First-principles data

According to r2SCAN, Ce2Pd2Cd in P4/mbm, tetragonal has a field gradient Vzz (Pd) of 9.98 ×10²¹ V/m², a field gradient's asymmetry (Pd) of 0.61, a quadrupole coupling size (Pd) of 159 MHz, a highest NQR line (Pd) of 45.0 MHz, a field gradient Vzz (Cd) of 4.74 ×10²¹ V/m² and a field gradient's asymmetry (Cd) of 0.04.
At the r2SCAN+rVV10 level, Ce2H2ICl3 in P3m1, trigonal shows an elastic constant (C11) of 90.6 GPa, an elastic constant (C12) of 24.8 GPa, an elastic constant (C13) of 8.4 GPa, an elastic constant (C33) of 25.8 GPa, an elastic constant (C44) of 7.3 GPa and an elastic constant (C14) of -0.2 GPa.
At the r2SCAN level, Ti3MnRu2Al3 in P-62m, hexagonal shows an interband ε2 (3 eV) of 26 and an interband ε2 (5 eV) of 9.0.
According to r2SCAN+rVV10, TlCuSiTe3 in P222_1, orthorhombic has a shear modulus of 19 GPa and a Young's modulus of 49 GPa.
At the r2SCAN+rVV10 level, Cs3Ge2Br4Cl3 in Imm2 shows a nearest neighbours (Ge–Br) of 2.59 Å, a nearest neighbours (Ge–Cl) of 2.63 Å and a nearest neighbours (Cs–Br) of 3.59 Å.
At the r2SCAN+rVV10 level, CsYbAlSe3 in Cmcm, orthorhombic shows an interband ε2 (0.5 eV) of 1.6, an interband ε2 (0.75 eV) of 2.0, an interband ε2 (1 eV) of 1.3, an interband ε2 (1.25 eV) of 2.3, an interband ε2 (1.5 eV) of 1.6 and an interband ε2 (2 eV) of 1.2.
According to r2SCAN+rVV10 with HSE06 band edges, orthorhombic BaMgF4(010) covered by monoclinic ZnWO4(110) has a valence offset (film less substrate) of 2.13 eV and a conduction offset (film less substrate) of -2.98 eV.
At the HSE06 level, interstitial Li (Li_i) diffusion in cuprite Cu2O (singly positive) (remark: this method missed its lab check) shows a migration barrier (in all three dimensions) of 0.03 eV.